{"formula": "Hf₂TiTaN", "sg": "No. 123", "xc": "DFT (r2SCAN)", "quadrupole coupling size (Ti) [MHz]": 45.0, "highest NQR line (Ti) [MHz]": 9.64, "field gradient Vzz (Ta) [×10²¹ V/m²]": 4.06, "field gradient's asymmetry (Ta)": 0.00, "quadrupole coupling size (Ta) [MHz]": 311, "highest NQR line (Ta) [MHz]": 66.6}
{"formula": "Pd₂SeI₂", "sg": "No. 141", "xc": "DFT (r2SCAN)", "energy of formation [eV per atom]": -0.30}
{"formula": "Mg2MnSc2S6", "sg": "C2/m", "xc": "DFT (r2SCAN)", "electron density of states mass [m_e]": 0.93, "effective density of conduction states at 300 K [per cm³]": 2.3e+19, "distance to the next conduction band of its spin [eV]": 0.32, "hole mass [m_e]": 3.7, "hole density of states mass [m_e]": 4.0, "effective density of valence states at 300 K [per cm³]": 2e+20}
{"formula": "La₂P₃N₇", "sg": "No. 15", "case": "300 K", "xc": "DFT (r2SCAN)", "frequency below which heat is carried (50%) [cm-1]": 73, "frequency below which heat is carried (90%) [cm-1]": 332}
{"formula": "Bi₂MgMnO₆", "sg": "No. 14", "xc": "r²SCAN+U shifted to the HSE06 gap", "calculated onset above band gap [eV]": 0.35, "onset of direct absorption at 10 per μm [eV]": 3.58, "direct absorption at 589 nm [per μm]": 0.00, "efficiency of an ideal solar cell 0.5 μm thick by direct absorption [%]": 6.5}
{"formula": "LaNiRhSnSb", "sg": "P4/nmm", "xc": "DFT (r2SCAN)", "calculated band gap [eV]": 0.00}
{"formula": "ZrAu₂Al₂", "sg": "No. 129", "xc": "PET-OMat-S (machine-learned potential)", "lowest optical phonon at the zone centre (negative if imaginary) [cm⁻¹]": 41.14}
{"formula": "Hf₄SnGeN₂", "sg": "No. 187", "xc": "DFT (r2SCAN)", "width of hyperbolic range [eV]": 0.00, "mean interband ε2 from 800 to 2500 nm": 33}
{"formula": "zinc aluminum telluride (ZnAl₂Te₄)", "sg": "No. 111", "xc": "r²SCAN+rVV10", "mean electron mass [electron masses]": 0.46}
{"formula": "MnIr₂", "sg": "No. 65", "case": "uniaxial strain ε = +2.4% along [010]", "xc": "DFT (r2SCAN)", "lowest optical phonon at the zone centre (negative if imaginary) [cm⁻¹]": 97.64}
{"formula": "YScAgIn", "sg": "No. 216", "xc": "DFT (r2SCAN)", "interband ε2 (3 eV)": 12, "interband ε2 (5 eV)": 8.7}
{"formula": "Sc₆CrO₁₂", "sg": "No. 148", "xc": "DFT (r2SCAN)", "remark": "has imaginary modes; without LO-TO splitting", "top optical phonon [cm⁻¹]": 735}